Simulation summary

At the MS0 level, Bi3Sb3WO12 [R3] shows a reciprocal of the direction-averaged inverse hole effective mass of 1.158 m0 and an energy of mixing ΔE_mix (reference states: Bi6WO12 and Sb6WO12, both in space group R-3) of 10.52 meV atom⁻¹.

According to DFT-PBEsol, β-BaZrP2O8 has a B_0 of 70 GPa.

According to DFT-HSE06, WMoVC3 [P-6] has an E_f of -0.16 eV atom⁻¹.

According to DFT-r2SCAN, BaSr2(BO3)2 [C2/m] has an E_hull of 84 meV atom⁻¹, a cohesion energy of 6.18 eV atom⁻¹ and a density of 4.47 g/cm³.